YAl₃N₄ (Cm, no. 8) by r²SCAN => vibrational free energy (50 K) 84 meV/atom, vibrational free energy (100 K) 83 meV/atom, vibrational free energy (200 K) 78 meV/atom, vibrational free energy (298 K) 67 meV/atom, vibrational free energy (600 K) 1 meV/atom, vibrational free energy (1000 K) -140 meV/atom
LaRh₂SnAs (P4/nmm, no. 129) by r²SCAN => electrons per atom (filled shells, La 5d) 2.1, band centre from the Fermi level (filled shells, La 5d) -2.63 eV, electrons per atom (filled shells, La 4f) 0.2, band centre from the Fermi level (filled shells, La 4f) -1.81 eV, electrons per atom (filled shells, Rh 4d) 8.4, band centre from the Fermi level (filled shells, Rh 4d) -2.62 eV
Mg₃ScTi₁₅N₂₀ (R3m, no. 160) by r²SCAN => energy of formation -1.78 eV/atom
L12 HfPt3 (Pm-3m) by HSE12s => bulk modulus 253 GPa
Rb₃CuBr₅ (I422, no. 97) by r2SCAN+U+rVV10 => other spins edge below the valence band top 0.04 eV, other spins edge above the conduction band bottom 3.91 eV
SrTiO₃(100)/BiOF(001) by r2SCAN+rVV10 with HSE06 band edges => valence offset (film less substrate) 0.92 eV
FrNbF₆ (P4₂/mcm, no. 132) by r²SCAN => volume 21.9 Å³/atom
ZrNbFe₂P₂ (Pmn2₁, no. 31) by PBEsol+DMFT => largest lasting moment of a d shell in the paramagnet 0.223 μB, largest instantaneous moment of a d shell 1.713 μB, mass enhancement of the quasiparticles 1.300
Y₃Zn₃Al₈ (Immm, no. 71) by r²SCAN => reflectance (450 nm) 62 %, reflectance (550 nm) 62 %, reflectance (633 nm) 60 %, reflectance (650 nm) 60 %
ScW3N6 (P63/mcm), (10-13) surface by r²SCAN => surface energy 1.14 J/m2
ZrPt₂Zn₂ (P2₁/m, no. 11) by r²SCAN => mean interband ε2 from 800 to 2500 nm 30
AcAm₃N₄ (Cmmm, no. 65) by r²SCAN => net moment 2.25 μB/atom